Computed values

| Crystal | Symmetry | Functional | Theoretical Eg^dir [eV] |
|---|---|---|---|
| Sb2TeSe2 | P-3m1 | HSE06 | 0.89 |